Simulation summary

We ran PBE0 on KHCO3 [P1] and found that its mean atomic volume is 14.0 Å³/atom. We ran hybrid DFT (HSE06) on orthorhombic RbScCl₄ [Cmcm] and found that its theoretical E_g is 4.40 eV.